DFT results

1. LiBiGe₂O₆ (C2/c, No. 15): DFT-r2SCAN number of electrons in occupied 6s states per Bi atom 1.8, centre of gravity of the occupied Bi 6s states with respect to the top of the valence band -7.95 eV, number of electrons in occupied 6p states per Bi atom 1.2, centre of gravity of the occupied Bi 6p states with respect to the top of the valence band -4.06 eV, number of electrons in occupied 4s states per Ge atom 0.5, centre of gravity of the occupied Ge 4s states with respect to the top of the valence band -7.87 eV
2. ZrFeSi (Pnma), (101) surface, ending in ZrSi over Zr: DFT-r2SCAN local magnetic moment of the topmost Fe atoms 2.54 μ_B
3. CsSeS (P-1, No. 2): r²SCAN+rVV10 volume 35.2 Å³/atom
4. spinel Y₂CdS₄: r²SCAN and r²SCAN+rVV10 maximum polar-mode LO frequency ω_LO 345 cm⁻¹
5. C₆H₈O₄Zn (P2/c, No. 13): r²SCAN+rVV10 shear modulus of elasticity 7.2 GPa, E 19.6 GPa, Poisson's coefficient ν 0.35, crystal density 2.03 g/cm³, inverse volume compressibility 21.0 GPa, universal anisotropic index 15
6. Mg2HgSe3 (Cc), at 300 K: r²SCAN+rVV10 intragrain lattice thermal conductivity along a for a grain size of 100 nm 0.82 W/(m K), b-axis κ_ph within one 100 nm crystallite 0.67 W/(m K), phonon thermal conductivity in the c direction inside one 100 nm grain 1.0 W/(m K)
7. LiAlGe (F-43m), N on Ge's site, in the growth that favours it most: r²SCAN with HSE06 band edges formation energy at the VBM for charge state +1 3.43 eV, formation energy at the VBM for charge state 0 3.71 eV
8. C₁₈H₈BrCl₂F₃N₄ (P-1, No. 2): r²SCAN+rVV10 formation energy -0.12 eV/atom